DFT results

compound & space group & functional & unit cell volume [Å³] & number of formula units Z \\
\hline
Na2LaScTe4 & P2/m & HSE06 hybrid DFT & 255.6 & 1 \\